DFT results

At the DFT-r2SCAN level, hcp Ru (P63/mmc) (at 6 GPa) shows an electronic DOS in a window of about ±0.2 eV centered on the Fermi energy of 0.733 states/eV per atom and a Fermi velocity averaged over the Fermi surface of 7.311 10⁵ m/s.